First-principles data

Compound & Space group & Case & Functional & Remark & Result \\
\hline
trigonal Ge$_7$Si$_3$Sn$_2$ & P3m1 & +1.5% shear strain between [1-100] and [11-20] & SG4 & - & lowest zone-center optical phonon frequency (negative if imaginary) 29.83 cm⁻¹ \\
tetragonal SSbY & P4/nmm & - & r2SCAN meta-GGA & - & ΔH$_f$ -1.60 eV per atom \\
CdAs2 & I4122 & - & r²SCAN+rVV10 & - & net spin moment 0.00 Bohr magnetons per atom \\
VPO5 & P4/nmm & - & PBEsol+U+D3(BJ)-ATM & - & lowest zone-center optical phonon frequency (negative if imaginary) -27.39 cm⁻¹ \\
La2Au4Zn3Sn & P-4m2 & - & r2SCAN meta-GGA & - & DOS at E$_F$ with SOC 0.50 per eV per atom \\
PrCo2P2 & I4/mmm & - & r2SCAN meta-GGA & - & interband imaginary permittivity ε″ at 0.5 eV 40; interband imaginary permittivity ε″ at 0.75 eV 40; interband imaginary permittivity ε″ at 1 eV 27; interband imaginary permittivity ε″ at 1.25 eV 17; interband imaginary permittivity ε″ at 1.5 eV 14; interband imaginary permittivity ε″ at 2 eV 11 \\
rhombohedral Br$_3$RbSr & R$\bar{3}$ & - & r²SCAN+rVV10 shifted to the HSE06 gap & - & zero-frequency electronic refractive index 1.63; optical dielectric constant 2.67; 589 nm refractive index 1.66; double refraction at long wavelengths 0.003; optical birefringence at 589 nm 0.004; V$_d$ 37 \\
monoclinic Bi$_{10}$Mo$_3$O$_{24}$ & C2 & Bi vacancy (V$_{Bi}$), site 4c at 0.24 0.48 0.81 & r²SCAN with HSE06 band edges & further charges may be stable & unpaired-spin count for q = +1 2; unpaired-spin count for q = -3 0.00 \\